Simulation summary

| Formula | Symmetry | Theory | Remark | Energy above competing phases [meV/atom] |
|---|---|---|---|---|
| half-Heusler HfPtSn | - | r2SCAN+rVV10 | - | -221 |
| Pr$_7$TiNi$_8$Bi$_8$ | F-43m | HSE06 | with spin-orbit coupling | 71 |